C<sub>16</sub>H<sub>12</sub>Cl<sub>2</sub>N<sub>2</sub>S<sub>3</sub> (space group C2/c); r2SCAN+rVV10; conduction-band density-of-states effective mass 3.3 m₀; CB effective density of states at 300 K 1.5e+20 cm⁻³; energy separation to the next conduction band 0.00 eV; m<sub>h</sub>* 3.1 m₀; valence-band density-of-states effective mass 6.6 m₀; effective density of states in the valence band at 300 K 4.3e+20 cm⁻³